Simulation summary

When AgBi2GeTe4 (space group P2/m) is calculated with r2SCAN+rVV10, the volume of the unit cell (8 atoms) is 233.4 Å³ and the volume per atom is 29.18 Å³.

We ran DFT-PBE on Tl2MnSnTe4 (space group I-42m) and found that its cell volume V is 537.4 Å³, its number of atoms in the cell is 16 and its volume per atom is 33.59 Å³.

We ran PET-OMAD-S (machine-learned potential) on MgCdScN (space group R3m) and found that its conventional cell volume (hexagonal axes) is 812.4 Å³ and its number of atoms in the cell is 48.

When InAl3P3Sb (space group Pmm2) is calculated with rev-vdW-DF2, the unit cell volume is 193.9 Å³ and the number of formula units Z is 1.

We ran r2SCAN+rVV10 on W (space group P6/mmm) and found that its unit cell volume is 48.47 Å³ and its number of atoms in the cell is 3.

We ran DFT-r2SCAN on NaSrCoH6 (space group F-43m) and found that its conventional cell volume is 377.8 Å³ and its number of formula units Z is 4.

We ran DFT-r2SCAN on Sm3WO6(BO3) (space group P63) and found that its unit cell volume (Z = 2) is 350.6 Å³.

We ran PET-OMat-S (machine-learned potential) on Pt7Au (space group Fm-3m) and found that its volume of the unit cell (32 atoms) is 506.8 Å³.